C<sub>18</sub>H<sub>26</sub>Lu<sub>2</sub>N<sub>2</sub>O<sub>20</sub> (P-1) by r²SCAN+rVV10 shifted to the HSE06 gap -> zero-frequency electronic refractive index 1.65, optical dielectric constant 2.74, real refractive index (589 nm) 1.68, long-wavelength birefringence 0.206, birefringence at a wavelength of 589 nm 0.227, Abbe value 33
CaSnS<sub>2</sub>F (P4/nmm) by r²SCAN+rVV10 -> shear modulus μ 29.1 GPa, elastic modulus 74.6 GPa, Poisson's ratio ν 0.28, density 4.05 g/cm^3, modulus of hydrostatic compression 51.6 GPa, universal anisotropy index (5G_V/G<sub>R</sub> + K<sub>V</sub>/K<sub>R</sub> − 6) 1.3